When Ta₃Ru₂CN₄ (P3m1, trigonal) is calculated with PET-OMat-S (machine-learned potential), the lowest optical phonon at the zone centre (negative if imaginary) is -121.3 cm⁻¹.
We ran PET-MAD-S 1.6 (machine-learned potential) on ordered In₀.₅Ga₀.₅YN₂ (R3m, rhombohedral) and found that its bulk modulus is 125 GPa.
We ran r2SCAN meta-GGA on Pb₂(CO₃)F₂ (Pbcn, orthorhombic) and found that its elastic constant (C44) is 24.5 GPa, its elastic constant (C55) is 22.4 GPa and its elastic constant (C66) is 22.8 GPa.
We ran HSEsol on ordered In₀.₅Al₁.₅NSb (Cmm2, orthorhombic) and found that its density of states within about 0.2 eV of the Fermi level is 0.184 states/eV per atom.
When Sr₂Si (P6₃/mmc, hexagonal) is calculated with r2SCAN meta-GGA, the plasma frequency is 0.79 eV, the rms Fermi velocity is 4.13 ×10⁵ m/s, the resistivity times mean free path is 344 ×10⁻¹⁶ Ω m², the lowest plasma frequency is 0.74 eV, the highest plasma frequency is 0.90 eV and the resistivity times mean free path along best axis is 289 ×10⁻¹⁶ Ω m².
We ran HISS on Sᵢ× in kaliochalcite (KH₃Cu₂S₂O₁₀) (36 atoms/cell) (remark: doubtful) and found that its computed widest gap near the Fermi level is 2.876 eV.
We ran r2SCAN meta-GGA on MgTiCoRh (F4̄3m, cubic) and found that its mean Bader basin volume (Mg) is 4.9 Å³, its mean Bader basin volume (Ti) is 9.9 Å³, its mean Bader basin volume (Co) is 17.3 Å³ and its mean Bader basin volume (Rh) is 23.4 Å³.
We ran MACE-MPA-0 (machine-learned potential) on Cs₆B₂AsP₃ (P1, triclinic) and found that its formation energy is -0.41 eV per atom.
When YRhSi (P2₁/c, monoclinic) is calculated with r2SCAN meta-GGA, the permittivity at 633 nm (ε1) is 3.9 and the permittivity at 633 nm (ε2) is 18.
In experiments on CaTaNO2 (perovskite, Pnma), the band gap is 2.4 eV. When CaTaNO₂ (Imma, orthorhombic) is calculated with HSE06 hybrid DFT, the computed band gap is 1.52 eV.
When Fm-3m NaF(100) on I4/mmm Rb2HgO2(001) is calculated with r2SCAN+rVV10 with HSE06 band edges, the valence offset (film less substrate) is -4.15 eV and the conduction offset (film less substrate) is 1.29 eV.
We ran r2SCAN+rVV10 with HSE06 band edges on Li_Sn in SnTe (Pnma, orthorhombic) (optimal growth conditions for forming the defect) and found that its formation energy with Fermi level in mid gap is 0.37 eV.
We ran r2SCAN meta-GGA on Mn3Rh (Immm) and found that its formation energy is -0.32 eV per atom.
We ran r2SCAN meta-GGA on L12 YTl₃ and found that its interband ε2 (0.5 eV) is 112, its interband ε2 (0.75 eV) is 46, its interband ε2 (1 eV) is 40, its interband ε2 (1.25 eV) is 34, its interband ε2 (1.5 eV) is 26 and its interband ε2 (2 eV) is 17.
We ran r2SCAN meta-GGA on ScZrNS (R3m, rhombohedral) and found that its mean Bader basin volume (Sc) is 10.5 Å³, its mean Bader basin volume (Zr) is 12.7 Å³, its mean Bader basin volume (N) is 14.0 Å³ and its mean Bader basin volume (S) is 21.7 Å³.
We ran r2SCAN+rVV10 on Bi₄VTe₇ (P3̄m1, trigonal) (300 K) and found that its lattice thermal conductivity (a) is 2.0 W/(m K), its lattice thermal conductivity (b) is 2.0 W/(m K) and its lattice thermal conductivity (c) is 0.49 W/(m K).